DFT results

Within PBEsol+DMFT, Pd9NiAg2 in P4/mmm (-3% isotropic strain within the (001) plane) is found to have a long-time d-shell moment in the paramagnet (maximum over sites) of 0.844 Bohr magnetons and a maximum short-time (τ = 0) d-shell moment of 1.055 Bohr magnetons.
Sr3BrCl5 in Amm2 was studied in HSE06+BSE, where its refractive index at 589 nm including excitonic effects equals 1.947.